Calculated properties

According to DFT-PBEsol, Ge1 O8 Si3 (Pmmm) (biaxially strained by +1.6% in the (001) plane) has a longest O bond length in the first coordination shell of 1.886 Å and a perpendicular strain ε⊥ along the (001) normal of -0.457 %.